First-principles data

Formula, Space group, System, Theory, Remark, Result
TiTa6V12WS38, P-3, -, DFT (r2SCAN), -, ρ_calc 4.64 g/cm3; energy relative to competing phases 32 meV/atom; E_coh per atom 5.07 eV per atom; total density of states (TDOS) at EF 0.25 per eV per atom
Sc2HfRu3Ge3, Amm2, -, DFT (r2SCAN), -, average Sc Bader charge 1.58 e; average Hf Bader charge 1.69 e; average Ru Bader charge -0.82 e; average Ge Bader charge -0.80 e
monoclinic Tl2Te3, No. 15, "(100)-oriented surface, top layer Te, then Tl, from the bulk band edges", hybrid DFT (HSE06), -, VBM depth below vacuum 5.03 eV
monoclinic SrLaGa2, No. 11, -, DFT (r2SCAN), -, resistivity–mean free path product along the worst axis 78.2 ×10⁻¹⁶ Ω m²
tetragonal La2RuRh3As4, No. 115, -, DFT (r2SCAN), -, spectral reflectance R(λ) at 450 nm 42 %; spectral reflectance R(λ) at 550 nm 47 %; spectral reflectance R(λ) at 633 nm 50 %; spectral reflectance R(λ) at 650 nm 49 %
orthorhombic CdGaAsS, No. 31, "wavelength: 530, thickness: 600, diameter: 10, bias: 0.5, gap: HSE06, bands: semilocal", "a photodiode's simulation (drift-diffusion, with HSE06's gap and AMSET on r2SCAN's bands)", -, photodiode cut-off frequency 74.39 GHz; quantum efficiency η at λ = 530 nm 94 %; bandwidth-efficiency product (BEP) 69.98 GHz; J_sat 11462.7 A/cm²
cubic KTl2MoF6, No. 225, "(110)-oriented surface, top layer 2 F, then KTl2MoF2", r2SCAN+U, -, offset of occupied surface levels above the VB edge 0.15 eV; mean tensile surface stress (τ11 + τ22)/2 0.5 N/m
La2WO4(TeO3)2, C2/c, -, DFT (r2SCAN), -, electric field gradient Vzz at Te -45.7 ×10²¹ V/m²; Te-site field-gradient asymmetry parameter 0.10
triclinic C9H6FNO3Se, No. 2, -, rVV10, -, minimum optical phonon frequency ω_min at the Γ point (imaginary modes negative) 33.99 cm-1
Ba2Ca2Sb2F, I4/mmm, -, r2SCAN+rVV10, "metallic, and in good metals electrons carry most of the heat", "Pugh's ratio B/G 1.58; P-wave velocity VP 3.92 km/s; transverse sound velocity 2.30 km/s; Debye sound velocity vD 2.55 km/s; Debye temperature (ΘD) 243 K; κL,min 0.48 W/(m K)"
hexagonal UZnGa, No. 194, -, DFT-PBEsol, -, C13 66.70 GPa; C33 166.0 GPa; C44 96.80 GPa; largest on-site spin moment 1.879 μB; ν_VRH 0.238; longitudinal wave speed cL in a polycrystal 4.084 km/s
Rb3CdH5, I4/mcm, -, DFT-PBEsol, -, minimum optical phonon frequency ω_min at the Γ point (imaginary modes negative) 37.44 cm-1; mean high-frequency relative permittivity 3.236; isotropically averaged refractive index n(λ → ∞) 1.799; optical birefringence (extraordinary minus ordinary) 0.028
rhombohedral YPdAuZn, No. 160, -, DFT (r2SCAN), -, DOS at the Fermi level (SOC included) 0.48 per eV per atom
orthorhombic K2FeC4O4, No. 70, -, DFT (r2SCAN), without LO-TO splitting, highest-frequency Γ mode without LO–TO splitting 1927 cm-1
monoclinic LaC, No. 12, -, hybrid DFT (HSE06), -, calculated electronic band gap 0.00 eV
amorphous Si64C19H10N7 at 2.044 g/cm³, -, -, DFT (r2SCAN), a learned potential made the glass, static relative permittivity 12.699